First-principles data

formula, space group, theory, result
MgVO2, C2/m, MS-PBEl, largest spin moment on one atom 2.493 μB
AlMo2, No. 140, HSE06, lowest optical phonon at the zone centre (negative if imaginary) 112.9 cm⁻¹
SrMgVP2O8, No. 2, r2SCAN+U, energy above hull 18 meV/atom; density 3.74 g/cm³
WMnZnO6, No. 102, r2SCAN+U shifted to the HSE06 gap, theoretical onset above band gap 0.28 eV; onset of direct absorption at 10 per μm 3.30 eV; direct absorption at 589 nm 0.00 per μm; efficiency of an ideal solar cell 0.5 μm thick by direct absorption 6.9 %
MoOF, P3m1, HSE06, theoretical least direct gap 3.06 eV
C8H9N3O, No. 2, r2SCAN+rVV10 shifted to the HSE06 gap, refractive index at 589 nm (nearly perpendicular to the bc plane) 1.55; refractive index at 589 nm (at 25° from b) 1.83; refractive index at 589 nm (at 13° from c) 2.36
ZnAu2Ba2, No. 71, PBEsol, formation energy -0.5 eV per atom
AlRh2La2, No. 15, r2SCAN, unscreened plasma energy of free electrons 2.34 eV; least unscreened plasma energy over polarisations 2.09 eV; lowest plasmon 11.72 eV; sunlight absorbed by an opaque piece 43 %; daylight through a 10 nm film 24 %; width of hyperbolic range 0.00 eV